First-principles data

Au6Ba2MgSi (R-3m)
functional: r²SCAN
d_NN(Au–Si): 2.46 Å
d_NN(Mg–Au): 2.67 Å
d_NN(Ba–Au): 3.57 Å